## MgCoO2 [Pmc21]
DFT-PBEsol results
remark: not the ground state
unit cell volume: 92.69 Å³
number of formula units Z: 2

## Ag₂Pd₃ [P4/mmm]
EAM (force field) results
unit cell volume: 155.2 Å³
number of atoms in the cell: 10

## Fe3Ga [Cmcm]
PET-OMat-S (machine-learned potential) results
unit cell volume: 194.8 Å³
number of formula units Z: 4

## Ni3O2(O2)3 [R-3]
DFT-r2SCAN results
unit cell volume (hexagonal axes, 33 atoms): 299.3 Å³